Simulation summary

compound	symmetry	method	remark	result
rock-salt MgS	Fm-3m	optB88-vdW	-	volume of the unit cell 142.0 Å³; number of atoms in the cell 8; volume per atom 17.75 Å³
MoNbS3Se	P3m1, trigonal	GFN1-xTB (tight binding)	doubtful: it relaxed to a cell whose proportions differ from the given one's by over 8%	volume of the conventional unit cell 104.4 Å³; number of atoms in the cell 6
LaAg3Sn2	P6/mmm	r²SCAN+rVV10	-	cell volume V 138.5 Å³; number of formula units Z 1
WBa2O5	I4mm, tetragonal	r²SCAN	-	unit cell volume (Z = 2) 297.9 Å³; volume per atom 18.62 Å³
Ti2Ge2N	P63mc	r²SCAN	-	unit cell volume (10 atoms) 138.7 Å³; volume per atom 13.87 Å³
AuCu3-type Ga3Ho	-	HSE06	-	volume of the unit cell (Z = 1) 75.84 Å³; volume per atom 18.96 Å³
ZnCu2Ni	P4/mmm, tetragonal	PET-OMat-S (machine-learned potential)	-	unit cell volume (4 atoms) 47.67 Å³
Y2CuIn8	P4/mmm	r²SCAN	-	conventional cell volume (Z = 1) 259.9 Å³; volume per atom 23.63 Å³
HgInPSe	R3m	PET-OMat-S (machine-learned potential)	-	unit cell volume (hexagonal axes, 12 atoms) 340.3 Å³
WVO4	C2/m, monoclinic	r²SCAN+U	-	unit cell volume 305.5 Å³; number of formula units Z 4
PtSc4C2	Cmcm, orthorhombic	r²SCAN	-	cell volume 451.9 Å³; number of formula units Z 4
Al7MgBa2	P-4m2, tetragonal	LDA	-	unit cell volume (10 atoms) 230.7 Å³
Cd2SSe	P3m1, trigonal	PBEsol	-	volume of the unit cell 106.1 Å³; number of formula units Z 1; volume per atom 26.53 Å³
Pd4SrO8	R-3m, rhombohedral	r²SCAN	-	cell volume V (hexagonal axes) 588.2 Å³; number of formula units Z 3
CaSnTe2	P4/mmm	PBEsol	-	conventional cell volume 125.3 Å³; number of formula units Z 1
TaLi3Se4	P-43m, cubic	r²SCAN+rVV10	-	volume of the conventional unit cell (Z = 1) 236.5 Å³
NbSnAsO6	P312, trigonal	HSE06	-	cell volume 105.3 Å³; number of atoms in the cell 9
GaAgPdCa	R3m, rhombohedral	r²SCAN	-	conventional cell volume (hexagonal axes, Z = 3) 251.3 Å³
ZrWMo	Imma	MACE-MPA-0 (machine-learned potential)	-	cell volume (12 atoms) 222.4 Å³
GaAsO3	R3m	HSE06	-	volume of the conventional unit cell (hexagonal axes, Z = 3) 187.9 Å³
Sn4Ca5	Pnma, orthorhombic	r²SCAN	-	volume of the conventional unit cell (Z = 4) 1116 Å³
Rb3TaSe2Po2	Fmm2	LDA	-	unit cell volume 1193 Å³; number of formula units Z 4
Na2K3Se4I	R-3m, rhombohedral	r²SCAN+rVV10	-	volume of the conventional unit cell (hexagonal axes) 969.6 Å³; number of formula units Z 3; volume per atom 32.32 Å³
Fe5MnNb2B2	P4/mbm, tetragonal	r²SCAN	-	volume of the conventional unit cell 221.2 Å³; number of formula units Z 2; volume per atom 11.06 Å³